Calculations on CaHf<sub>4</sub>S<sub>8</sub> (R-3m) with r2SCAN meta-GGA yield an unscreened Drude ħω_p of 3.13 eV, a smallest principal Drude plasma energy ħω_p of 1.34 eV, a lowest-energy plasmon of 1.51 eV, a width Δ(ħω) of the transparency band above the plasmon of 1.10 eV, a solar-weighted absorptance of an optically thick sample of 66 % and a visible light transmission (VLT) through a 10 nm film of 89 %.